DFT results

Calculations on K2CuNbS4 (potassium copper niobium sulfide) in Fddd (T/K = 300) with r2SCAN+rVV10 yield a cubic forces at classical thermal displacements percent of harmonic of 20, a four phonon percent of heat carrying phonons scattering of 18 and a tunnelling percent of conductivity of 20.
With r2SCAN+rVV10, we obtain for K6MnTe4 (potassium manganese telluride) in P63mc (T/K = 300) a cubic forces at classical thermal displacements percent of harmonic of 27, a four phonon percent of heat carrying phonons scattering of 10 and a tunnelling percent of conductivity of 17.
With r2SCAN meta-GGA, we obtain for PdSnF6 (palladium tin fluoride) in P-31c (T/K = 300) a cubic forces at classical thermal displacements percent of harmonic of 20, a four phonon percent of heat carrying phonons scattering of 14 and a tunnelling percent of conductivity of 9.
Calculations on melilite-type Y2Be2GeO7 (T/K = 300) with r2SCAN meta-GGA yield a cubic forces at classical thermal displacements percent of harmonic of 15, a four phonon percent of heat carrying phonons scattering of 5 and a tunnelling percent of conductivity of 10.
With r2SCAN+U, we obtain for CaMgNiF6 (calcium magnesium nickel fluoride) in P-31c (T/K = 300) a cubic forces at classical thermal displacements percent of harmonic of 21, a four phonon percent of heat carrying phonons scattering of 7 and a tunnelling percent of conductivity of 8.
With r2SCAN meta-GGA, we obtain for Mg2GeS4 in I-42m (T/K = 300) a cubic forces at classical thermal displacements percent of harmonic of 18, a four phonon percent of heat carrying phonons scattering of 10 and a tunnelling percent of conductivity of 2.
Calculations on La6FeGe2S14 in P3 (T/K = 300) with r2SCAN meta-GGA yield a cubic forces at classical thermal displacements percent of harmonic of 17, a four phonon percent of heat carrying phonons scattering of 18 and a tunnelling percent of conductivity of 34.
Calculations on CuCrSnS4 (copper chromium tin sulfide) in Imma (T/K = 600) with r2SCAN meta-GGA yield a cubic forces at classical thermal displacements percent of harmonic of 24, a four phonon percent of heat carrying phonons scattering of 14 and a tunnelling percent of conductivity of 6.
With r2SCAN meta-GGA, we obtain for Sr2GeO4 in P21/c (T/K = 300) a cubic forces at classical thermal displacements percent of harmonic of 17, a four phonon percent of heat carrying phonons scattering of 10 and a tunnelling percent of conductivity of 24.
With r2SCAN meta-GGA, we obtain for Ba2Gd(CO3)2F3 in Pbcn (at 600 K) a cubic forces at classical thermal displacements percent of harmonic of 20, a four phonon percent of heat carrying phonons scattering of 27 and a tunnelling percent of conductivity of 45.
Calculations on monoclinic TiO (T/K = 600) with r2SCAN+U yield a cubic forces at classical thermal displacements percent of harmonic of 20, a four phonon percent of heat carrying phonons scattering of 7 and a tunnelling percent of conductivity of 3.
Calculations on TiFe4Si3 (titanium iron silicide) in P4/mmm (T/K = 300) with r2SCAN meta-GGA yield a cubic forces at classical thermal displacements percent of harmonic of 10, a four phonon percent of heat carrying phonons scattering of 7 and a tunnelling percent of conductivity of 1.